[DFT (PBE)] VW₂GeSi₅ (Cm): unit cell volume = 247.3 Å³, number of atoms in the cell = 18
[Hartree-Fock] In₃AlZnCdO₈ (R3m): unit cell volume (hexagonal axes, 42 atoms) = 523.1 Å³
[DFT (PBE)] CoTaB (Pnma): unit cell volume = 131.3 Å³, number of atoms in the cell = 12, volume per atom = 10.94 Å³
[DFT (PBEsol)] LaTeO₃F (P1̄): unit cell volume = 231.0 Å³, number of atoms in the cell = 12
[DFT (r2SCAN)] Sn₂SrCaSe₆ (Imm2): unit cell volume = 559.7 Å³, number of formula units Z = 2, volume per atom = 27.99 Å³
[DFT (r2SCAN)] cubic Laves phase LuCo2 (Fd-3m): unit cell volume = 350.6 Å³, number of formula units Z = 8
[PET-OMAD-S+D3(BJ) (machine-learned potential)] Ag₂TeCl₆ (R3̄): unit cell volume (hexagonal axes, 27 atoms) = 630.4 Å³
[DFT (PBEsol)] Sr2Ag3In (Cm): unit cell volume = 306.1 Å³, number of formula units Z = 2
[DFT (PBEsol)] TaZr₂Sb (P4/mmm): unit cell volume = 81.69 Å³, number of formula units Z = 1, volume per atom = 20.42 Å³
[rev-vdW-DF2] MoWTe₄ (Pmn2₁): unit cell volume = 310.5 Å³, number of formula units Z = 2
[r2SCAN+D4] Ge₃I₄Br₂ (C2/m): unit cell volume = 621.2 Å³, number of atoms in the cell = 18
[r2SCAN+D3(BJ)-ATM] K₃Rb₃OSe₂ (Fmm2): unit cell volume = 1094 Å³, number of atoms in the cell = 36
[DFT (PBE)] CaSrHf2O6 (Pmm2): unit cell volume = 142.9 Å³, number of formula units Z = 1
[r2SCAN-L] Cd₂MgBeTeSe₃ (Cm): unit cell volume = 423.3 Å³, number of formula units Z = 2
[DFT (r2SCAN)] V₄Ti₂H₁₃ (Amm2): unit cell volume = 243.6 Å³, number of atoms in the cell = 38
[PBE+D3(BJ)] SnHfP₂I₂ (Pm): unit cell volume = 165.7 Å³, number of formula units Z = 1
[DFT (r2SCAN)] AlIn₅Co₆ (Cmmm): unit cell volume (Z = 2) = 347.0 Å³, volume per atom = 14.46 Å³
[vdW-DF2] chalcopyrite SnCdP₂: unit cell volume (Z = 4) = 454.2 Å³, volume per atom = 28.39 Å³
[DFT (r2SCAN)] TaW₃GeSi₇ (P4mm): unit cell volume = 166.3 Å³, number of formula units Z = 1, volume per atom = 13.86 Å³
[DFT (PBE)] CuS (Fm-3m): unit cell volume = 117.6 Å³, number of formula units Z = 4, volume per atom = 14.70 Å³
[PET-OMAD-S (machine-learned potential)] SnSrS₂ (Cm): unit cell volume = 204.6 Å³, number of formula units Z = 2
[r2SCAN+U] hexagonal FeLuO₃ (P6₃cm): unit cell volume (Z = 6) = 361.2 Å³
[DFT (r2SCAN)] IrNi₅Co₆ (Cmmm): unit cell volume = 265.0 Å³, number of formula units Z = 2, volume per atom = 11.04 Å³
[HSE06+D3] TiW2O8 (P-3m1): unit cell volume (11 atoms) = 170.4 Å³, volume per atom = 15.50 Å³